In3Se (R-3m) by PBEsol → density of states within about 0.2 eV of the Fermi level 0.362 states/eV per atom, mean Fermi velocity 9.434 10⁵ m/s, Drude plasma energy (mean over directions) 6.045 eV, Drude plasma energy (in the basal plane) 5.954 eV, Drude plasma energy (along c) 6.225 eV, resistivity times mean free path, ρλ (mean over directions) 13.99 10⁻¹⁶ Ω m²